Calculated properties

Within r2SCAN+rVV10, La3GeSb (Cmcm) is found to have a unit cell volume (Z = 4) of 645.4 Å³.

BaPbCa2Te4 (P4/mmm) was studied in HSE06, where its volume of the conventional unit cell equals 289.7 Å³ and its number of atoms in the cell equals 8.

Within WC, Mg2Hg3Se5 (#119) is found to have a volume of the conventional unit cell of 550.0 Å³ and a number of atoms in the cell of 20.

Within r2SCAN, SrPdNiSb2 (#129) is found to have a unit cell volume (Z = 2) of 222.4 Å³.

Within PET-OMat-S (machine-learned potential), t-hafnium oxide is found to have a cell volume (Z = 2) of 67.49 Å³ and a volume per atom of 11.25 Å³.

Within AM05, hcp cobalt is found to have a conventional cell volume of 20.59 Å³ and a number of atoms in the cell of 2.

Within vdW-DF2, BaMn2P2 (#139) is found to have a cell volume V of 219.5 Å³ and a number of atoms in the cell of 10.

TeO3 (R-3c) was studied in r2SCAN, where its volume of the unit cell (hexagonal axes, 24 atoms) equals 277.0 Å³ and its volume per atom equals 11.54 Å³.

Ni2SiGe (Pmc21) was studied in MACE-MPA-0 (machine-learned potential), where its volume of the conventional unit cell equals 102.9 Å³, its number of formula units Z equals 2 and its volume per atom equals 12.87 Å³.

Within r2SCAN, Ru5Si3 (#65) is found to have a unit-cell volume (Z = 2) of 206.5 Å³.

Within vdW-DF3-opt2, rock-salt potassium chloride is found to have a cell volume V (8 atoms) of 241.0 Å³.

Sr2AuSb (#225) was studied in PBEsol, where its volume of the conventional unit cell (Z = 4) equals 469.2 Å³.

Nb3V3S8 (#6) was studied in MACE-MPA-0 (machine-learned potential), where its unit cell volume equals 255.8 Å³ and its number of atoms in the cell equals 14.

Within HSE06, ReNi4 (I4/m) is found to have a volume of the unit cell (Z = 2) of 110.7 Å³.

Within r2SCAN, Ti5Mo (P-1) is found to have a unit cell volume of 100.8 Å³ and a number of formula units Z of 1.

Ta2WTi (#123) was studied in HSE06, where its volume of the unit cell (Z = 1) equals 69.01 Å³ and its volume per atom equals 17.25 Å³.